Computed values

* OsP2(101) (Pnnm)/Ga2O3(100) (C2/m) heterostructure, lattice match 2: r2SCAN+rVV10 with HSE06 band edges valence offset (film less substrate) 3.08 eV, conduction offset (film less substrate) 0.290 eV
* ZnTe(100) (F-43m)/CdS(100) (F-43m) heterostructure, lattice match 2: HSE06 valence offset (film less substrate) 1.44 eV